- G-La2Si2O7: GW (G₀W₀@r2SCAN) quasiparticle renormalization factor Z at the VBM 0.79
- Cu2HgSiSe3S in #8: GW (G₀W₀@r2SCAN) quasiparticle renormalization factor Z at the VBM 0.67, Z factor at the conduction band edge 0.72